DFT results

intermetallic Hf2Ir3In2 (R-3m, rhombohedral) by r2SCAN meta-GGA → ε1 at 633 nm 6.0, dielectric loss factor ε″ at 633 nm wavelength 16
La2YScP4 (lanthanum yttrium scandium phosphide) (P2/m, monoclinic) by r2SCAN meta-GGA → ε1 at 633 nm 8.2, dielectric loss factor ε″ at 633 nm wavelength 9.3
B2La2N3Ni2Y (I4/mmm, tetragonal) by r2SCAN meta-GGA → ε1 at 633 nm 5.7, dielectric loss factor ε″ at 633 nm wavelength 6.4
intermetallic YCu2Ga5 (Immm, orthorhombic) by r2SCAN meta-GGA → ε1 at 633 nm -6.2, dielectric loss factor ε″ at 633 nm wavelength 41
Hf2ZrRh4Si4 (hafnium zirconium rhodium silicide) (Immm, orthorhombic) by r2SCAN meta-GGA → ε1 at 633 nm 5.7, dielectric loss factor ε″ at 633 nm wavelength 21
AsCuSe2 (Cm, monoclinic) by r2SCAN+rVV10 → ε1 at 633 nm 13, dielectric loss factor ε″ at 633 nm wavelength 7.7
Cr3GaC (chromium gallium carbide) (Pm-3m, cubic) by r2SCAN meta-GGA → ε1 at 633 nm 9.3, dielectric loss factor ε″ at 633 nm wavelength 21
SrMg3Si3 (strontium magnesium silicide) (Cmcm, orthorhombic) by r2SCAN meta-GGA → ε1 at 633 nm 16, dielectric loss factor ε″ at 633 nm wavelength 11